DFT results

tetragonal Ag16Al7Ga8Te32Y (I-4, tetragonal) / r2SCAN+rVV10 / total magnetic moment per formula unit: 0.00 μ_B
cubic FeIrMn2 (Fm-3m, cubic) / GGA-PBE (remark: another spin order may be lower) / total magnetic moment per formula unit: 7.06 μ_B
orthorhombic F2Mn3O2 (Imma, orthorhombic) / r2SCAN+U / total magnetic moment per formula unit: 0.00 μ_B
tetragonal Au3Mn (I4/mmm, tetragonal) / r²SCAN / total magnetic moment per formula unit: 0.00 μ_B
CrSnF7 (P-1) / r2SCAN+U+rVV10 (remark: the magnetic order is undecided) / total magnetic moment per formula unit: 3.00 μ_B
Sc2Mn3Si (C2) / r²SCAN / total magnetic moment per formula unit: 0.00 μ_B
DyWB4 (Pbam) / HSE06 (remark: other calculations of this phase find no net moment) / total magnetic moment per formula unit: 5.00 μ_B
ilmenite-type MgSnO3 (R-3) / PBE0 / total magnetic moment per formula unit: 0.00 μ_B
tetragonal InPd4 (I4/m, tetragonal) / r²SCAN / total magnetic moment per formula unit: 0.00 μ_B
rhombohedral Nb4O13Pb3 (R3m, rhombohedral) / r2SCAN+rVV10 / total magnetic moment per formula unit: 0.00 μ_B
BiSb3O6 (P21) / r2SCAN+rVV10 / total magnetic moment per formula unit: 0.00 μ_B
PdCrGeO6 (P42nm) / r²SCAN / total magnetic moment per formula unit: 0.00 μ_B
trigonal AlBaO6Ru (P312, trigonal) / r²SCAN / total magnetic moment per formula unit: 0.00 μ_B
trigonal Mg7Sc2 (P-31m, trigonal) / r²SCAN / total magnetic moment per formula unit: 0.00 μ_B
triclinic Co2Ni5Rh4 (P-1, triclinic) / r²SCAN (remark: doubtful; another spin order may be lower) / total magnetic moment per formula unit: 11.57 μ_B
rhombohedral GdInS2 (R-3m, rhombohedral) / GGA-PBEsol (remark: another spin order may be lower) / total magnetic moment per formula unit: 7.00 μ_B